First-principles data

Q: What does PBE+U give for Pb2VO2F5 (P-1)?
A: The conventional cell volume (20 atoms) is 305.2 Å³.

Task: estimate the PBEsol result for Ag3Sn (Pm-3m).
Answer: unit cell volume 72.64 Å³ and number of formula units Z 1

Q: What does r²SCAN+rVV10 give for monoclinic Bi3SbTe6 (P21/m, no. 11)?
A: The unit cell volume (Z = 2) is 711.8 Å³.

Task: estimate the PBEsol result for YCo2B2 (Fddd).
Answer: unit cell volume 468.0 Å³ and number of formula units Z 8

Task: estimate the r²SCAN+SOC result for tetragonal Sc2Ag2Cu2MgIn (P-4m2, no. 115).
Answer: cell volume 140.7 Å³, number of atoms in the cell 8 and volume per atom 17.58 Å³

Q: What does r2SCAN give for orthorhombic barium nickel tetrafluoride (Cmc21, no. 36)?
A: The unit cell volume is 347.0 Å³ and the number of formula units Z is 4.

Q: What does PBEsol give for monoclinic Ba4ZnCuO6 (C2/m, no. 12)?
A: The conventional cell volume is 405.2 Å³, the number of atoms in the cell is 24 and the volume per atom is 16.88 Å³.

Q: What does PBEsol give for B1 barium monotelluride?
A: The unit-cell volume is 335.6 Å³ and the number of atoms in the cell is 8.

Task: estimate the PET-OMat-S (machine-learned potential) result for orthorhombic Co2PtSiO4 (Fmm2, no. 42).
Answer: conventional cell volume 400.1 Å³ and number of formula units Z 4

Q: What does r²SCAN+U+rVV10 give for Ba2Pb2NiFe2O8 (I4/mmm)?
A: The cell volume V is 460.2 Å³, the number of formula units Z is 2 and the volume per atom is 15.34 Å³.

Q: What does r2SCAN give for tetragonal YNiSb2 (P4/nmm, no. 129)?
A: The volume of the conventional unit cell is 178.3 Å³ and the number of formula units Z is 2.

Q: What does PET-OMat-S (machine-learned potential) give for cubic YFO (Pm-3m, no. 221)?
A: The unit cell volume is 57.97 Å³, the number of formula units Z is 1 and the volume per atom is 11.59 Å³.